Computed values

Task: estimate the an optimally tuned hybrid (PBE-based, with a spin-orbit correction) result for Ag₂MgSiSe₃S (Cm, No. 8).
Answer: calculated excess of the least direct gap over the band gap, by the optimally tuned hybrid 0.06 eV